Calculated properties

compound, space group, method, result
CrIn3Mn2O9, "Cmcm, #63", PBE+U, unit-cell volume 739.2 Å³; number of formula units Z 4
O2Y3, "R-3m, #166", DFT-PBEsol, volume of the unit cell (hexagonal axes) 259.6 Å³; number of atoms in the cell 15
GaGe2MgY, "P3m1, #156", DFT (LDA), unit cell volume 103.7 Å³; number of atoms in the cell 5; volume per atom 20.73 Å³
BaZnF4, Cmc21, DFT-PBE, unit cell volume (24 atoms) 375.8 Å³